First-principles data

Ca$_{4}$Sb$_{2}$O (001)/NaI (100) by r²SCAN+rVV10 → work of interfacial separation 0.650 J/m², d$_{min}$ (film–substrate) 3.15 angstrom, interface dipole 0.0774 eV
NiSi$_{2}$ (110)/Ba$_{2}$SnO$_{4}$ (001) by r²SCAN+rVV10 (remark: this method failed a lab check: work of separation) → work of interfacial separation 0.849 J/m²
SiGe (110)/KNiF$_{3}$ (110) by r²SCAN+rVV10 → work of interfacial separation 1.29 J/m², d$_{min}$ (film–substrate) 1.73 angstrom, interface dipole 0.51 eV
Ta (111)/Ti$_{2}$AlC (0001) by r²SCAN+rVV10 → work of interfacial separation 4.09 J/m², d$_{min}$ (film–substrate) 2.60 angstrom, ΔΦ (Ta relative to Ti$_{2}$AlC) -0.88 eV
V$_{2}$C (110)/Ir (111) by r²SCAN+rVV10 → work of interfacial separation 5.92 J/m², d$_{min}$ (film–substrate) 2.27 angstrom, ΔΦ (V$_{2}$C relative to Ir) -2.00 eV
OsSi (100)/CaO$_{2}$ (001) by r²SCAN+rVV10 → work of interfacial separation 5.64 J/m², d$_{min}$ (film–substrate) 1.64 angstrom, interface dipole 1.93 eV
NaCl (110)/BeF$_{2}$ (10-11) by r²SCAN+rVV10 → work of interfacial separation 0.516 J/m², d$_{min}$ (film–substrate) 1.98 angstrom, interface dipole -0.358 eV
Fm-3m Pd(111) on P42/nmc ZrO2(101) by r²SCAN+rVV10 (remark: this method failed a lab check: work of separation) → work of interfacial separation 1.40 J/m²